Calculated properties

- stannic selenide (SnSe₂) [I4/mmm]: DFT-LDA conventional cell volume 283.5 Å³, number of atoms in the cell 12
- BaZrSeS2 [P4/mbm]: r2SCAN+rVV10 conventional cell volume (10 atoms) 257.8 Å³
- VMn₃GeO₇ [P6₃]: PBE+U conventional cell volume 294.5 Å³, number of atoms in the cell 24, volume per atom 12.27 Å³
- germanium diphosphide (GeP₂) [Pa3̄]: DFT (PBEsol) conventional cell volume 208.3 Å³, number of atoms in the cell 12
- cobalt titanium trioxide (CoTiO₃) [R3̄]: r2SCAN+U conventional cell volume (hexagonal axes) 310.5 Å³, number of formula units Z 6
- Pb2ScHf6N6 [P-3m1]: r2SCAN meta-GGA conventional cell volume 221.5 Å³, number of atoms in the cell 15
- V₄MgO₁₀ [Amm2]: r2SCAN+U conventional cell volume 405.0 Å³, number of formula units Z 2
- ScSbSe3 [P21/m]: BEEF-vdW conventional cell volume 285.6 Å³, number of formula units Z 2, volume per atom 28.56 Å³
- Zn₃Pd₂Hf [P4mm]: r2SCAN meta-GGA conventional cell volume 92.04 Å³, number of atoms in the cell 6
- Mg2Nb2Sc [I4/mmm]: r2SCAN meta-GGA conventional cell volume (Z = 2) 199.8 Å³
- PtMo [Pm3̄m]: PET-OMat-S (machine-learned potential) conventional cell volume 32.07 Å³, number of formula units Z 1
- MoTi [Cmme]: r2SCAN meta-GGA conventional cell volume 130.1 Å³, number of atoms in the cell 8, volume per atom 16.26 Å³
- NaCaScF6 [P3]: SevenNet-0 (machine-learned potential) conventional cell volume (9 atoms) 105.4 Å³
- V2N [P42/mnm]: DFT (PBEsol) conventional cell volume 62.29 Å³, number of formula units Z 2
- RbH [Pm-3m]: DFT-LDA conventional cell volume (Z = 1) 40.24 Å³
- Bi3AsTe6 [R3m]: HSE06+D3 conventional cell volume (hexagonal axes) 919.5 Å³, number of formula units Z 3
- chalcopyrite BeCN2 [I-42d]: HSE06 hybrid DFT conventional cell volume 96.32 Å³, number of formula units Z 4
- Ni₆Y₂B [Fm3̄m]: SevenNet-l3i5 (machine-learned potential) conventional cell volume (Z = 4) 474.7 Å³
- AlGa₃In₃YN₈ [Pm]: DFT-LDA conventional cell volume (Z = 1) 212.7 Å³
- InTb₂Ge₂ [P4/mbm]: r2SCAN meta-GGA conventional cell volume (10 atoms) 227.7 Å³
- AuNa₂Sb [Cmcm]: r2SCAN meta-GGA conventional cell volume 411.4 Å³, number of atoms in the cell 16
- Ru₂LaC₂ [I4/mmm]: r2SCAN meta-GGA conventional cell volume 146.7 Å³, number of formula units Z 2, volume per atom 14.67 Å³
- Pd₃TeSe₅ [R3]: HSE06 hybrid DFT conventional cell volume (hexagonal axes, Z = 3) 562.2 Å³
- AuAgCa₂As₂ [Amm2]: r2SCAN meta-GGA conventional cell volume (Z = 8) 1076 Å³
- skippenite (Bi2Se2Te) [R-3m]: HSE06+D3 conventional cell volume (hexagonal axes, Z = 3) 463.9 Å³
- barium zinc oxide (BaZnO₂) [P3₁21]: CHGNet 0.3.0 (machine-learned potential) conventional cell volume (12 atoms) 211.3 Å³
- Ti6HgB8C [R3m]: r2SCAN meta-GGA conventional cell volume (hexagonal axes) 481.0 Å³, number of atoms in the cell 48, volume per atom 10.02 Å³
- Co₂Mn₃TiP₆O₂₄ [P1]: r2SCAN+U conventional cell volume (36 atoms) 428.4 Å³
- VAu₂AgSe₄ [P4̄2m]: r2SCAN meta-GGA conventional cell volume (Z = 1) 222.2 Å³, volume per atom 27.78 Å³
- ThTeO₄ [Pca2₁]: r2SCAN+rVV10 conventional cell volume 347.8 Å³, number of formula units Z 4
- LaMg₅Sr₄ [P4/mmm]: DFT (PBEsol) conventional cell volume 339.6 Å³, number of atoms in the cell 10
- AgSe [P63/mmc]: r2SCAN meta-GGA conventional cell volume 166.3 Å³, number of atoms in the cell 8